Computed values

crystal	space group	case	functional	result
stibivanite (VSb2O5)	C2/c, No. 15	-	r2SCAN+U	average phonon frequency of the V atoms 356 cm-1; average phonon frequency of the Sb atoms 159 cm-1; average phonon frequency of the O atoms 429 cm-1
Ni6CrO8	Fm-3m, No. 225	-	r2SCAN+U+rVV10	G-modulus 92 GPa; elastic modulus 237 GPa
K2CdSn	Cmcm, No. 63	-	DFT-r2SCAN	NLO coefficient d_powder 0.00 pm/V; largest nonlinear optical coefficient d with fundamental and second harmonic polarised in the same direction 0.00 pm/V
RuAg	P3m1, No. 156	same cell size and shape as RuIr	r2SCAN-L	N(E) within ~0.2 eV of E_F 0.971 states/eV per atom
SrCu4Sn12	Im-3, No. 204	-	DFT-r2SCAN	unscreened Drude plasma frequency ħω_p 4.03 eV; position of the lowest plasmon resonance 13.61 eV; −Re(ε)/Im(ε) at a wavelength of 633 nm 0.87; total solar absorptance of an opaque surface 25 %; visible transmittance T_vis at a film thickness of 10 nm 16 %; ⟨ε_2^inter⟩ (800–2500 nm) 73
Cs2BaThS4	P2/m	-	r2SCAN+rVV10	⟨q_Bader⟩(Cs) 0.79 e; ⟨q_Bader⟩(Ba) 1.46 e; ⟨q_Bader⟩(Th) 2.37 e; ⟨q_Bader⟩(S) -1.35 e
TlBa6Ru4NbO18	P-3m1	-	r2SCAN+rVV10	volume per atom 14.9 Å³ per atom
La2IrPt3Al4	P-4m2, No. 115	-	DFT-r2SCAN	N(E_F) including spin-orbit coupling 0.59 per eV per atom; cohesive energy with SOC 5.54 eV per atom